Simulation summary

Task: estimate the r2SCAN result for BLa$_4$O$_{10}$Sc$_4$ (No. 12).
Answer: conventional cell volume 542.6 Å³ and number of atoms in the cell 38

Q: What does r2SCANh give for As$_3$Be$_2$PSn$_2$ (No. 5)?
A: The conventional cell volume is 343.8 Å³ and the number of atoms in the cell is 16.

Q: What does PET-OMAD-S (machine-learned potential) give for Sc3ZnC (Pm-3m)?
A: The conventional cell volume (Z = 1) is 87.98 Å³.

Task: estimate the r2SCAN+rVV10 result for ZrCu2Zn (Fm-3m).
Answer: conventional cell volume (16 atoms) 231.0 Å³

Q: What does MACE-MPA-0 (machine-learned potential) give for Al$_3$As$_4$Ga (No. 215)?
A: The conventional cell volume is 187.9 Å³ and the number of atoms in the cell is 8.

Task: estimate the r2SCAN result for CoTa (No. 166).
Answer: conventional cell volume (hexagonal axes, 6 atoms) 89.58 Å³

Task: estimate the HSE06 result for Cl$_6$InK$_2$Ti (No. 148).
Answer: conventional cell volume (hexagonal axes) 922.1 Å³ and number of atoms in the cell 30

Q: What does r2SCAN give for Al$_4$As$_2$Ni$_5$ (No. 164)?
A: The conventional cell volume (11 atoms) is 155.5 Å³.

Task: estimate the PBEsol result for Co$_2$GeNi$_2$Si (No. 156).
Answer: conventional cell volume 65.04 Å³, number of formula units Z 1 and volume per atom 10.84 Å³

Q: What does vdW-DF-C09 give for Hf$_2$O$_6$SnSr (No. 123)?
A: The conventional cell volume is 138.7 Å³ and the number of formula units Z is 1.

Task: estimate the PET-MAD-S 1.6 (machine-learned potential) result for H$_7$Rb$_3$Si (No. 127).
Answer: conventional cell volume (22 atoms) 347.4 Å³

Q: What does optB88-vdW give for CuIrPt (No. 129)?
A: The conventional cell volume (6 atoms) is 84.88 Å³ and the volume per atom is 14.15 Å³.

Q: What does r2SCAN give for CoFe$_6$Si (No. 160)?
A: The conventional cell volume (hexagonal axes, 24 atoms) is 272.2 Å³.

Task: estimate the r2SCAN result for Ba4Sr4Y4Al3SiO17N2F (Cm).
Answer: conventional cell volume (144 atoms) 2035 Å³

Q: What does BEEF-vdW give for PRuY (No. 62)?
A: The conventional cell volume is 206.6 Å³ and the number of atoms in the cell is 12.

Q: What does r2SCAN-L give for PW (No. 187)?
A: The conventional cell volume is 29.26 Å³ and the number of formula units Z is 1.

Task: estimate the MS-PBEl result for Ga$_2$LaMgNi$_2$ (No. 164).
Answer: conventional cell volume 107.7 Å³ and number of formula units Z 1

Q: What does r2SCAN give for MgMnNbO$_6$V (No. 146)?
A: The conventional cell volume (hexagonal axes) is 326.1 Å³ and the number of formula units Z is 3.

Task: estimate the r2SCAN result for C$_4$Ti$_4$V$_3$Zr (No. 160).
Answer: conventional cell volume (hexagonal axes) 462.5 Å³ and number of atoms in the cell 36

Q: What does rev-vdW-DF2 give for Pb2Si3C3Sn2 (R3m)?
A: The conventional cell volume (hexagonal axes) is 573.1 Å³, the number of atoms in the cell is 30 and the volume per atom is 19.10 Å³.

Q: What does PBEsol give for U2Co3Si (P63/mmc)?
A: The conventional cell volume (Z = 2) is 163.4 Å³ and the volume per atom is 13.62 Å³.

Task: estimate the r2SCAN result for MnFeGa (P4/mmm).
Answer: conventional cell volume (Z = 2) 79.74 Å³

Q: What does r2SCAN+U give for calcite-type BFeO$_3$ (No. 167)?
A: The conventional cell volume (hexagonal axes, 30 atoms) is 270.3 Å³ and the volume per atom is 9.010 Å³.

Task: estimate the PET-MAD-S 1.6 (machine-learned potential) result for C$_2$In$_2$VZr$_3$ (No. 156).
Answer: conventional cell volume 136.6 Å³ and number of formula units Z 1